Computed values

formula	space group	case	method	remark	result
BaSrAu$_{2}$	P4/mmm	-	MS-B86bl	doubtful	mean Fermi velocity ⟨v$_{F}$⟩ 4.737 10⁵ m/s
SrHfAu$_{2}$	P4/mmm	in the SrHfPd$_{2}$ lattice	r2SCAN+rVV10	doubtful	mean Fermi velocity ⟨v$_{F}$⟩ 4.316 10⁵ m/s
BaPdCuGa	R3m	-	WC	doubtful	mean Fermi velocity ⟨v$_{F}$⟩ 4.804 10⁵ m/s
Hf$_{2}$Sn	I4/mmm	-1.5% equibiaxial strain in (001)	GGA-PBEsol	-	mean Fermi velocity ⟨v$_{F}$⟩ 3.332 10⁵ m/s; strain energy per atom 6.314 meV atom⁻¹; half-trace of the in-plane stress tensor (compression negative) -3.229 GPa
SrCaAg$_{2}$	P4/mmm	-	optB88-vdW	doubtful: the k-mesh, or the interpolation on it, may be too coarse	mean Fermi velocity ⟨v$_{F}$⟩ 5.098 10⁵ m/s
Ir$_{3}$Au	Cmmm	in the Pt$_{3}$Au lattice	GGA-PBEsol	doubtful	mean Fermi velocity ⟨v$_{F}$⟩ 3.238 10⁵ m/s
WAl2Cu	P4/mmm	-	LAK	doubtful	mean Fermi velocity ⟨v$_{F}$⟩ 6.132 10⁵ m/s
CdTa$_{2}$Mo	P4/mmm	in the CdZr$_{2}$Mo lattice	MS-B86bl	doubtful	mean Fermi velocity ⟨v$_{F}$⟩ 2.515 10⁵ m/s
L12 Pt3Ag	Pm-3m	+1% uniaxial strain along [110], other dimensions held	SCAN	-	mean Fermi velocity ⟨v$_{F}$⟩ 4.139 10⁵ m/s
Ru$_{2}$AlCu	R-3m	in the Ru$_{2}$NiCu lattice	r2SCAN+rVV10	-	mean Fermi velocity ⟨v$_{F}$⟩ 3.132 10⁵ m/s
BaNi	P6$_{3}$/mmc	-	HSE03	doubtful	mean Fermi velocity ⟨v$_{F}$⟩ 3.881 10⁵ m/s
TiTaNbRh	F-43m	-	DFT-LDA	doubtful	mean Fermi velocity ⟨v$_{F}$⟩ 3.239 10⁵ m/s